Calculated properties

Formula	Symmetry	System	Theory	Remark	Result
AlBCu2S4	I-4, no. 82	-	Boltzmann equation in r2SCAN	-	ratio of largest to smallest principal lattice thermal conductivity at 300 K from the phonon Boltzmann equation at the r²SCAN level 1.21; 300 K lattice thermal conductivity (LTC) in the lowest-κ direction from r2SCAN Boltzmann transport calculations 6.60 W/m-K; mean phonon Γ/ω (r2SCAN, 300 K) 2.0 %; directionally averaged lattice thermal conductivity κ_L at 300 K from the r2SCAN phonon BTE 7.07 W/m-K
AgGaY	C2/m, no. 12	-	DFT (r2SCAN)	-	optical dielectric constant (real part, 633 nm) -4.2; imaginary part of the dielectric function at 633 nm 13
MgZnTeSe	R3m	Te vacancy	hybrid DFT (HSE06)	further charges may be stable	E(0/+2) - E_VBM 1.20 eV; E_CBM - E(0/+2) 1.34 eV; E(-2/0) - E_VBM 2.05 eV; E_CBM - E(-2/0) 0.48 eV
BeCdGe2As4	I-4	start: r²SCAN	GW (G0W0@r2SCAN)	-	calculated band gap 1.15 eV
β-silicon carbide	-	carbon-on-silicon antisite adjacent to a carbon-on-silicon antisite (C_{Si}–C_{Si})	hybrid DFT (HSE06)	-	E(+1/+2) - E_VBM 0.22 eV; E_CBM - E(+1/+2) 2.01 eV; E(0/+1) - E_VBM 0.25 eV; E_CBM - E(0/+1) 1.98 eV
AgAuSe2	C2/m, no. 12	-	vdW-DF	doubtful: it relaxed to a cell whose proportions differ from the given one's by over 8%	lowest optical-branch frequency at the BZ center (negative for an imaginary mode) 37.72 cm^-1
SbSn2Y4	I-42d, no. 122	119Sn Mössbauer effect	DFT (r2SCAN)	-	Sn isomer shift relative to CaSnO3 or SnO2 1.81 mm/s; QS(Sn) -0.53 mm/s; V_zz(Sn) 6.41 ×10²¹ V/m²; asymmetry parameter of the electric field gradient at Sn 0.14
TaFeNiAl	F-43m	-	DFT (r2SCAN)	-	optical dielectric constant (real part, 633 nm) 12; imaginary part of the dielectric function at 633 nm 25
Ag2F6Ir	C2/m, no. 12	-	DFT (r2SCAN)	the magnetic order is undecided	magnetization M 0.11 μB/atom
As3Mg2PSi2	C2, no. 5	T = 300 K	DFT (r2SCAN)	-	κ_ph 18 W/m-K; lattice contribution to thermal conductivity in the isotopically pure limit 18 W/m-K; κ_lat (grain size 100 nm) 6.9 W/m-K; lattice heat diffusivity 11 mm²/s; C_V 1.59 MJ/(m³ K); heat-capacity-weighted anharmonic linewidth (% of frequency) 0.63
VCoRh	Cm	-	DFT (r2SCAN)	-	V 3d electron count per atom (filled states) 3.8; occupied V 3d band center relative to the Fermi level -2.44 eV; Co 3d electron count per atom (filled states) 7.7; occupied Co 3d band center relative to the Fermi level -2.57 eV; Rh 4d electron count per atom (filled states) 8.3; occupied Rh 4d band center relative to the Fermi level -3.43 eV
Mg3Nb6O11	P-3m1, no. 164	-	DFT (r2SCAN)	-	sum of the elastic compliance constants s11 and s12 at 0 K 2.64 1/TPa; compliance coefficient S13 (0 K) -0.95 1/TPa; compliance coefficient S33 (0 K) 3.70 1/TPa
Ag2GeSeS2	Cmc21	holes	r2SCAN + SOC	The undoped crystal's own electrons and holes change the coefficient by 10 μV/K or more up to 10¹⁹ per cm³ at 900 K, and the second set's often at heavier doping and lower temperature too. Those values hang on the gap, and on giving electrons and holes the same relaxation time. r2SCAN usually makes a gap too narrow. HSE06 gives these bands a gap of 1.45 eV	Seebeck coefficient at 300 K and a carrier concentration of 1e+18 cm⁻³ 560 μV K⁻¹; Seebeck coefficient at 300 K and a carrier concentration of 1e+19 cm⁻³ 365 μV K⁻¹; Seebeck coefficient at 300 K and a carrier concentration of 1e+20 cm⁻³ 190 μV K⁻¹; Seebeck coefficient at 300 K and a carrier concentration of 1e+21 cm⁻³ 68 μV K⁻¹
(100) BaSiSr surface	Pnma, no. 62	16.8 Å slab	HISS+SOC	-	calculated band gap 0.53 eV
TlSrI3	Cmcm	-	r2SCAN+rVV10	-	nearest-neighbour Sr–I distance 3.23 Å; nearest-neighbour Tl–I distance 3.44 Å
townendite (Na8O18Si6Zr)	-	-	DFT (r2SCAN)	-	E_form -2.77 eV per atom
MoNb14Ti	Cmmm, no. 65	-	DFT (r2SCAN)	-	V_zz(Ti) -0.52 ×10²¹ V/m²; asymmetry parameter of the electric field gradient at Ti 0.11; unsigned quadrupole coupling constant (QCC) of Ti 3.09 MHz; position of the highest-frequency peak in the titanium NQR spectrum 0.661 MHz; V_zz(Mo) -1.16 ×10²¹ V/m²; asymmetry parameter of the electric field gradient at Mo 0.14
CoMnTa2	Fm-3m, no. 225	-	DFT (r2SCAN)	-	unscreened Drude plasma energy 3.90 eV; position of the lowest plasmon resonance 20.77 eV; solar energy absorption of an opaque layer 46 %; luminous transmittance T_lum for a 10 nm thin film 17 %; average interband ε₂ between 800 and 2500 nm 30
(010) GeSe6Sn5 surface	C2/m, no. 12	12.5 Å slab	DFT (r2SCAN)	-	surface ionization potential 4.64 eV
AsLa2S	R-3m, no. 166	-	r2SCAN+rVV10	-	La 5d electron count per atom (filled states) 2.0; La 4f electron count per atom (filled states) 0.2; occupied La 4f band center relative to the Fermi level -2.38 eV; As 4s electron count per atom (filled states) 1.4; occupied As 4s band center relative to the Fermi level -10.50 eV; As 4p electron count per atom (filled states) 3.7
InPdTi2	P4/mmm, no. 123	-	DFT (r2SCAN)	-	V_zz(Ti) 1.47 ×10²¹ V/m²; asymmetry parameter of the electric field gradient at Ti 0.00; unsigned quadrupole coupling constant (QCC) of Ti 8.79 MHz; position of the highest-frequency peak in the titanium NQR spectrum 1.88 MHz; V_zz(Pd) -6.01 ×10²¹ V/m²; asymmetry parameter of the electric field gradient at Pd 0.00
Al2F2O8P2Sr	P2_12_12_1, no. 19	-	DFT (r2SCAN)	-	peak center of the strongest Raman line 1033 cm^-1; percent of the area under the Raman spectrum due to the strongest band 17; Raman efficiency dS/dΩ of the most intense line 13 ×10⁻⁹ per cm per sr; total Raman scattering efficiency 75 ×10⁻⁹ per cm per sr; average ion-clamped dielectric constant 2.55
Ag2CuO12P4	C2/c, no. 15	-	r2SCAN+U	-	magnetization M 0.05 μB/atom
Ag5Al	P4/mmm, no. 123	under an applied pressure of 1.5 GPa	DFT (r2SCAN)	-	volumetric strain -1.358 %